Calculated properties

When Mg on In's site in Ra2In2O5 [Ima2] (site 4b at 0.25 0.56 0.02) is calculated with r2SCAN with HSE06 band edges (remark: further charges may be stable), the E(0/1-) - E_VBM is 0.74 eV and the E_CBM - E(0/1-) is 1.15 eV.
When the v(V) defect in Ta9VO25 [I-4] is calculated with HSE (remark: further charges may be stable), the E(3+/2+) - E_VBM is 0.91 eV, the E_CBM - E(3+/2+) is 3.13 eV, the E(2+/1+) - E_VBM is 1.99 eV, the E_CBM - E(2+/1+) is 2.05 eV, the E(1+/1-) - E_VBM is 2.19 eV and the E_CBM - E(1+/1-) is 1.86 eV.
We ran HSE on Si on Hf's site next to Ti on Hf's site in HfO2 [Pca21] (remark: the host may rearrange around Si_Hf–Ti_Hf(+2)) and found that its E(2+/1+) - E_VBM is 0.61 eV and its E_CBM - E(2+/1+) is 5.48 eV.
We ran HSE on the Se(i) defect in ordered Mg0.5Zn0.5Se [P3m1] and found that its E(2+/1+) - E_VBM is 0.43 eV, its E_CBM - E(2+/1+) is 2.35 eV, its E(1+/0) - E_VBM is 0.53 eV, its E_CBM - E(1+/0) is 2.24 eV, its E(0/2-) - E_VBM is 2.68 eV and its E_CBM - E(0/2-) is 0.09 eV.
When the Mn(Si) defect in glassy HfSiNO (atomic ratio Hf:Si:N:O = 18.2:18.2:18.2:45.5) (⟨…⟩ over sites) is calculated with r²SCAN (remark: the same calculation in HSE06 failed its lab check in oxides; a learned potential made the glass), the E(1+/0) - E_VBM is 0.34 eV, the E(0/1-) - E_VBM is 0.83 eV and the E(1-/2-) - E_VBM is 1.93 eV.
When the Zr(Sc) defect in Sc2GeTe4 [C2/m] is calculated with DD-RSH-CAM, the E(1+/0) - E_VBM is 0.76 eV and the E_CBM - E(1+/0) is 0.00 eV.
We ran DD-RSH-CAM on O vacancy in Mg3ZnO4 [Cmmm] (site 4h at 0.25 0 0.5) (remark: further charges may be stable) and found that its E(2+/1+) - E_VBM is 3.87 eV, its E_CBM - E(2+/1+) is 3.28 eV, its E(1+/0) - E_VBM is 4.50 eV and its E_CBM - E(1+/0) is 2.65 eV.
We ran DD-RSH-CAM on the In(Zn) defect in hexagonal zinc selenide (remark: further charges may be stable) and found that its E(1+/1-) - E_VBM is 3.00 eV and its E_CBM - E(1+/1-) is 0.11 eV.
We ran r2SCAN with HSE06 band edges on the V(Cl) defect in BaCl2·H2O [Pnma] (Wyck. 4c, x/a = 0.4, y/b = 0.25, z/c = 0.38) and found that its E(1+/0) - E_VBM is 5.19 eV, its E_CBM - E(1+/0) is 1.42 eV, its E(0/1-) - E_VBM is 5.94 eV and its E_CBM - E(0/1-) is 0.68 eV.
We ran HSE on the Sn(i) defect in TiSn2O4 [P4_2/mbc] (remark: further charges may be stable) and found that its E(4+/2+) - E_VBM is 0.86 eV, its E_CBM - E(4+/2+) is 1.09 eV, its E(2+/0) - E_VBM is 1.53 eV and its E_CBM - E(2+/0) is 0.43 eV.
We ran PBE0 on the C(O)–S(O) center in quartz (silica) [P3_221] and found that its E(1+/0) - E_VBM is 3.97 eV.
When the Sc(i) defect in Y3ScO6 [Ia-3] is calculated with r2SCAN with HSE06 band edges, the E(3+/2+) - E_VBM is 3.72 eV, the E_CBM - E(3+/2+) is 1.65 eV, the E(2+/1+) - E_VBM is 4.44 eV, the E_CBM - E(2+/1+) is 0.92 eV, the E(1+/0) - E_VBM is 4.61 eV and the E_CBM - E(1+/0) is 0.76 eV.